I4/mmm Gd2BiO2(101) on P63mc CdS(10-10)
functional: r2SCAN+rVV10 with HSE06 band edges
remark: this method failed a lab check: a barrier's change between two metals on one substrate; 4f levels left out
electron barrier: 0.11 eV
hole barrier: 2.08 eV

YSi on Si(001), with segregated Bi
functional: r2SCAN with HSE06 band edges
remark: this method failed its lab check
electron barrier: 0.34 eV
hole barrier: 0.78 eV

orthorhombic Co2Si (001)/rhombohedral B (01-12) Schottky contact, coincidence cell 2
functional: r2SCAN+rVV10 with HSE06 band edges
remark: this method failed a lab check: a barrier's change between two metals on one substrate
electron barrier: 1.35 eV
hole barrier: 0.699 eV

rock-salt PaN (111)/rock-salt MgO (100) Schottky contact
functional: r2SCAN+rVV10 with HSE06 band edges
remark: this method failed a lab check: a barrier's change between two metals on one substrate
electron barrier: 1.72 eV
hole barrier: 4.97 eV

WB2 on 4H-SiC(0001)
functional: r2SCAN with HSE06 band edges
remark: this method failed its lab check
electron barrier: 1.21 eV
hole barrier: 1.93 eV

orthorhombic NbB (010)/tetragonal HfO2 (001) Schottky contact
functional: r2SCAN+rVV10 with HSE06 band edges
remark: this method failed a lab check: a barrier's change between two metals on one substrate
electron barrier: 1.78 eV
hole barrier: 4.52 eV

VRh3/Ge (111) Schottky junction
functional: r2SCAN with HSE06 band edges
remark: this method failed its lab check
electron barrier: 0.68 eV
hole barrier: -0.03 eV

C2/c Pd5B2(100) on P-4m2 Ga2AsP(100) [zincblende (110)]
functional: r2SCAN+rVV10 with HSE06 band edges
remark: this method failed a lab check: a barrier's change between two metals on one substrate
electron barrier: 1.14 eV
hole barrier: 0.62 eV